First-principles data

crystal & symmetry & case & method & remark & result \\
\hline
RhTaO₄ & I4₁md, tetragonal & - & r2SCAN & - & strongest infrared line 456 cm-1; strongest infrared line's intensity 1408 km/mol; total infrared intensity 6305 km/mol; highest polar longitudinal frequency 819 cm-1 \\
calcium cyanamide & R3̄m, rhombohedral & nitrogen self-interstitial & DD-RSH-CAM & - & transition level above valence band (+1/0) 2.57 eV; transition level below conduction band (+1/0) 3.68 eV; transition level above valence band (0/-1) 3.28 eV; transition level below conduction band (0/-1) 2.97 eV; transition level above valence band (-1/-2) 4.75 eV; transition level below conduction band (-1/-2) 1.50 eV \\
Nb₈CuAg₃ & I4mm, tetragonal & - & PBEsol & - & density 9.241 g/cm³; mean distance to the nearest neighbour 2.779 Å; lattice constant a 4.673 Å; lattice constant c 18.61 Å; mean distance from Cu to its 9 nearest neighbours 2.787 Å; mean distance from Ag to its 9 nearest neighbours 2.796 Å \\
Ca₂Pd₃Ge & R3̄m, rhombohedral & - & r2SCAN & - & quadrupole coupling size (Ge) 0.258 MHz; highest NQR line (Ge) 0.043 MHz \\
titanium tin carbide MAX phase (101̄1) & P6₃/mmc, hexagonal & Ti termination above C & r2SCAN & - & work function 3.3 eV \\
cubic Nb₃Sn(110) grown on hexagonal NaO(101̄0) & - & - & r2SCAN+rVV10 & - & shortest distance across 1.94 Å; interface dipole 2.61 eV \\
La6Ir3Ag & P21/m & - & r2SCAN & - & states at Fermi level with spin-orbit coupling 0.66 per eV per atom \\
wurtzite gallium nitride & P6₃mc, hexagonal & carbon at the nitrogen position complexed with a lithium interstitial defect & HSE06 & - & transition level above valence band (+1/0) 0.29 eV; transition level below conduction band (+1/0) 2.90 eV \\
La₂ZnSi₃ & Fmmm, orthorhombic & - & r2SCAN & - & mean Bader basin volume (La) 23.2 Å³; mean Bader basin volume (Zn) 18.4 Å³; mean Bader basin volume (Si) 22.1 Å³ \\
Ba3AuP & P21/m & - & r2SCAN+rVV10 & - & formation energy -0.8 eV/atom \\
ordered Na₁.₅Li₀.₅PaS₃ & C2/m, monoclinic & - & HSE06 & - & computed least direct gap 2.17 eV \\
β-silicon nitride & P6₃/m, hexagonal & silicon-on-nitrogen antisite defect complexed with an oxygen interstitial defect & r2SCAN & Si_N–O_i(+1) can rearrange into a lower defect; the host may rearrange around Si_N–O_i(+1); Si_N–O_i can rearrange into a lower defect & metastable transition level above valence band (+2/+1) 0.29 eV; metastable transition level above valence band (+1/0) 1.77 eV \\
Au2Ga & P21/m & - & r2SCAN & - & mean Bader basin volume (Au) 20.9 Å³; mean Bader basin volume (Ga) 13.2 Å³ \\
Ca2ScRuO6 & P21/c & - & r2SCAN & - & Curie Weiss temperature -217 K \\
BaNi₂As₂ & C2/c, monoclinic & - & r2SCAN & - & permittivity at 633 nm (ε1) -2.7; permittivity at 633 nm (ε2) 9.8 \\
α-Zr₅Si₄ & - & at a temperature of 600 K & r2SCAN & metallic, and in good metals electrons carry most of the heat; by r2SCAN, their part is 8.9 W/(m K) at 300 K; the lattice part leaves out scattering by electrons, so may be too high & lattice thermal conductivity 3.7 W/(m K); isotopically pure lattice thermal conductivity 3.7 W/(m K); lattice thermal conductivity in 100 nm grains 2.5 W/(m K); lattice thermal diffusivity 1.7 mm²/s; isochoric heat capacity 2.17 MJ/(m³ K); heat capacity weighted anharmonic linewidth percent of frequency 1.6 \\
Rb₃NbSe₄ & I4̄3m, cubic & - & HSE06 & - & formation energy -1.2 eV/atom \\
AgMgF4 & P21/c & - & r2SCAN & - & mean spins with what they induce (Ag) 1 μB \\
Nb₈Zn & I4/mmm, tetragonal & - & r2SCAN & metallic, and in good metals electrons carry most of the heat & bulk over shear modulus 7.23; longitudinal sound speed 4.87 km/s; transverse sound speed 1.66 km/s; mean sound speed 1.89 km/s; Debye temperature 216 K; minimum lattice thermal conductivity 0.67 W/(m K) \\
ordered Ba₀.₅Sr₀.₅AgSF & P4mm, tetragonal & - & HSE06 & - & computed least direct gap 2.39 eV; computed band gap with spin-orbit coupling 2.38 eV \\
CsNaSiH6 & P312 & - & r2SCAN & - & nearest neighbours (Si–H) 1.60 Å; nearest neighbours (Na–H) 2.22 Å; nearest neighbours (Cs–H) 2.91 Å \\
vertical PbO/SnS heterostructure of monolayers & - & - & r2SCAN+rVV10 & - & binding energy 14.8 meV/Å²; spacing 3.57 Å; interface dipole -0.224 eV \\
Na3Sr3AsSb2 & P-62m & at 3 GPa & vdW-DF2 & - & volume 30 Å³/atom \\
Na₂CaMgSb₂ & Pmc2₁, orthorhombic & - & r2SCAN+rVV10 & - & volume 28 Å³/atom \\